First-principles data

## Fr2AuScBr2Cl4 (I4/mmm)
PET-MAD-S 1.6 (machine-learned potential) results
volume of the unit cell (20 atoms): 649.3 Å³

## Ga2MgSe3Te (C2)
DFT (r2SCAN) results
unit cell volume: 764.2 Å³
number of formula units Z: 4

## InGaSe2 (R3m)
PET-MAD-S 1.6+D3(BJ) (machine-learned potential) results
volume of the unit cell (hexagonal axes): 320.9 Å³
number of atoms in the cell: 12

## BaZnC2N4 (I-42d)
DFT (r2SCAN) results
cell volume: 486.7 Å³
number of formula units Z: 4
volume per atom: 15.21 Å³

## PdHf2H2 (I4/mmm)
OFR2 results
unit cell volume: 122.0 Å³
number of atoms in the cell: 10

## Ga5InAs6 (Pmm2)
GFN1-xTB (tight binding) results
unit cell volume (Z = 1): 289.9 Å³

## La6TeI10 (P-1)
r2SCAN+rVV10 results
volume of the conventional unit cell: 704.1 Å³
number of atoms in the cell: 17
volume per atom: 41.42 Å³

## Bi2PbTe2 (P-3m1)
DFT-PBEsol results
unit cell volume (Z = 3): 505.3 Å³

## AuSb (Cmcm)
DFT (LDA) results
conventional cell volume (8 atoms): 189.5 Å³
volume per atom: 23.69 Å³

## GeSe (P63mc)
r2SCAN+rVV10 results
unit cell volume: 101.0 Å³
number of atoms in the cell: 4

## SnHfGeSi3N8 (Pm)
DFT-PBE results
unit cell volume: 180.3 Å³
number of formula units Z: 1
volume per atom: 12.88 Å³

## CdZnCaTeO6 (R3)
DFT-PBEsol results
unit cell volume (hexagonal axes, 30 atoms): 374.2 Å³
volume per atom: 12.47 Å³

## Cd2Sb2O4IBr (Pm)
r2SCAN+rVV10 results
volume of the unit cell: 198.0 Å³
number of formula units Z: 1

## CoPtNi2Cu4 (I4mm)
DFT-PBEsol results
cell volume V (Z = 2): 184.2 Å³
volume per atom: 11.51 Å³

## MgCaSi (Pnma)
DFT-PBEsol results
unit cell volume: 267.9 Å³
number of atoms in the cell: 12

## HfGeO4 (Cmmm)
PET-OMAD-S (machine-learned potential) results
volume of the unit cell: 131.0 Å³
number of atoms in the cell: 12

## AgHfGe2 (P4/nmm)
DFT (r2SCAN) results
conventional cell volume (8 atoms): 141.9 Å³

## GeSbAsSe5 (C2)
r2SCAN+rVV10 results
unit cell volume (32 atoms): 879.0 Å³
volume per atom: 27.47 Å³

## Y3C6S2 (P-3m1)
DFT (r2SCAN) results
cell volume (Z = 1): 159.3 Å³

## Sn6CuPt3 (R-3m)
PET-OMat-S (machine-learned potential) results
cell volume V (hexagonal axes): 663.7 Å³
number of formula units Z: 3
volume per atom: 22.12 Å³

## Ga3InS6 (P1)
DFT (r2SCAN) results
unit-cell volume (10 atoms): 228.8 Å³

## Cu11Bi10Sb2S23 (Pm)
DFT (r2SCAN) results
cell volume: 1043 Å³
number of atoms in the cell: 46

## VFeP (F-43m)
PET-OMat-S (machine-learned potential) results
conventional cell volume: 151.5 Å³
number of formula units Z: 4

## GaRh2V (I4/mmm)
DFT (r2SCAN) results
conventional cell volume: 108.6 Å³
number of atoms in the cell: 8

## RhRu (Pmma)
HSEsol results
cell volume: 52.16 Å³
number of formula units Z: 2

## AuPt2Ca2 (Immm)
DFT (r2SCAN) results
cell volume: 214.3 Å³
number of formula units Z: 2
volume per atom: 21.43 Å³

## Ba6GeN3 (P6_3/m)
DFT (r2SCAN) results
volume of the unit cell (Z = 2): 672.8 Å³
volume per atom: 33.64 Å³

## Ti5NbN6 (P-3m1)
SevenNet-l3i5 (machine-learned potential) results
unit cell volume (12 atoms): 118.0 Å³

## SrCuP (P63/mmc)
PET-OMat-S (machine-learned potential) results
unit cell volume: 125.8 Å³
number of atoms in the cell: 6

## Ga2NP (P3m1)
DFT-PBEsol results
unit cell volume: 62.12 Å³
number of formula units Z: 1
volume per atom: 15.53 Å³

## CuMn6P7O24 (P2_1/m)
r2SCAN+U results
conventional cell volume: 921.9 Å³
number of formula units Z: 2

## AgS2O6F2 (P21/c)
DFT (r2SCAN) results
unit cell volume: 658.7 Å³
number of atoms in the cell: 44
volume per atom: 14.97 Å³